{"compound": "Au2SbS2", "space_group": "C2/m", "method": "r²SCAN with spin–orbit coupling", "remark": "The undoped crystal's own electrons and holes change the coefficient by 10 μV/K or more up to 10¹⁸ per cm³ at 600 K and up to 10¹⁹ at 900 K, and the second set's often at heavier doping and lower temperature too. Those values, of which some even have their sign reversed, hang on the gap, and on giving electrons and holes the same relaxation time. r2SCAN usually makes a gap too narrow. HSE06 gives these bands a gap of 1.18 eV", "intrinsic S(600 K) along the σ_max axis [uV/K]": -503, "intrinsic S(900 K) along the σ_max axis [uV/K]": -363, "thermopower S at 600 K (undoped, direction of second-highest electrical conductivity) [uV/K]": -488, "thermopower S at 900 K (undoped, direction of second-highest electrical conductivity) [uV/K]": -341, "thermopower S at 600 K (undoped, direction of third-highest electrical conductivity) [uV/K]": 734, "thermopower S at 900 K (undoped, direction of third-highest electrical conductivity) [uV/K]": 560}
{"compound": "tetragonal AlPt₂Hf₂Sb", "space_group": "I4̄2d", "method": "HSE06 with spin–orbit coupling", "undoped a-axis Seebeck coefficient at 600 K [uV/K]": -206, "undoped a-axis Seebeck coefficient at 900 K [uV/K]": -208, "intrinsic c-axis thermopower at 600 K [uV/K]": -152, "intrinsic c-axis thermopower at 900 K [uV/K]": -154}
{"compound": "tetragonal ordered Hg₀.₅Zn₀.₅Se", "space_group": "P4̄m2", "method": "r²SCAN with spin–orbit coupling", "remark": "The undoped crystal's own electrons and holes change the coefficient by 10 μV/K or more up to 10¹⁸ per cm³ at 600 K and up to 10¹⁹ at 900 K, and the second set's often at heavier doping and lower temperature too. Those values, of which some even have their sign reversed, hang on the gap, and on giving electrons and holes the same relaxation time. r2SCAN usually makes a gap too narrow. HSE06 gives these bands a gap of 0.79 eV", "intrinsic Seebeck coefficient at room temperature [uV/K]": -442, "intrinsic Seebeck coefficient at 600 K [uV/K]": -228, "intrinsic Seebeck coefficient at 900 K [uV/K]": -156}
{"compound": "tetragonal LiGe", "space_group": "I4₁/a", "method": "r²SCAN with spin–orbit coupling", "remark": "The undoped crystal's own electrons and holes change the coefficient by 10 μV/K or more up to 10²⁰ per cm³ at 300 K, up to 10²⁰ at 600 K and up to 10²⁰ at 900 K, and the second set's often at heavier doping and lower temperature too. Those values, of which some even have their sign reversed, hang on the overlap, and on giving electrons and holes the same relaxation time. r2SCAN can close a real gap. HSE06 gives these bands no gap", "undoped a-axis Seebeck coefficient at room temperature [uV/K]": -5, "undoped a-axis Seebeck coefficient at 600 K [uV/K]": -3, "undoped a-axis Seebeck coefficient at 900 K [uV/K]": 4, "intrinsic c-axis thermopower at room temperature [uV/K]": 2, "intrinsic c-axis thermopower at 600 K [uV/K]": -1, "intrinsic c-axis thermopower at 900 K [uV/K]": -1}
{"compound": "rhombohedral tetraarsenic triselenide", "space_group": "R3̄m", "method": "r²SCAN with spin–orbit coupling", "remark": "The undoped crystal's own electrons and holes change the coefficient by 10 μV/K or more up to 10¹⁹ per cm³ at 300 K, up to 10²⁰ at 600 K and up to 10²⁰ at 900 K, and the second set's often at heavier doping and lower temperature too. Those values, of which some even have their sign reversed, hang on the gap, and on giving electrons and holes the same relaxation time. r2SCAN usually makes a gap too narrow. HSE06 gives these bands a gap of 0.14 eV", "undoped a-axis Seebeck coefficient at room temperature [uV/K]": -11, "undoped a-axis Seebeck coefficient at 600 K [uV/K]": -29, "undoped a-axis Seebeck coefficient at 900 K [uV/K]": -47, "intrinsic c-axis thermopower at room temperature [uV/K]": 64, "intrinsic c-axis thermopower at 600 K [uV/K]": -13, "intrinsic c-axis thermopower at 900 K [uV/K]": -48}
{"compound": "hexagonal tungsten disulfide", "space_group": "P6̄m2", "method": "r²SCAN with spin–orbit coupling", "remark": "The undoped crystal's own electrons and holes change the coefficient by 10 μV/K or more up to 10¹⁸ per cm³ at 900 K, and the second set's often at heavier doping and lower temperature too. Those values hang on the gap, and on giving electrons and holes the same relaxation time. r2SCAN usually makes a gap too narrow. HSE06 gives these bands a gap of 1.59 eV", "undoped a-axis Seebeck coefficient at 900 K [uV/K]": -129}
{"compound": "orthorhombic Sr₂LiGe₃", "space_group": "Fmmm", "method": "HSE06 with spin–orbit coupling", "intrinsic c-axis thermopower at room temperature [uV/K]": -34, "intrinsic c-axis thermopower at 600 K [uV/K]": -72, "intrinsic c-axis thermopower at 900 K [uV/K]": -102}
{"compound": "CaAg2GeSe4", "space_group": "I222", "method": "HSE06 with spin–orbit coupling", "undoped a-axis Seebeck coefficient at room temperature [uV/K]": -324, "undoped a-axis Seebeck coefficient at 600 K [uV/K]": -133, "undoped a-axis Seebeck coefficient at 900 K [uV/K]": -72, "thermoelectric power of the undoped crystal parallel to the b axis at room temperature [uV/K]": -565, "thermoelectric power of the undoped crystal parallel to the b axis at 600 K [uV/K]": -356, "thermoelectric power of the undoped crystal parallel to the b axis at 900 K [uV/K]": -273}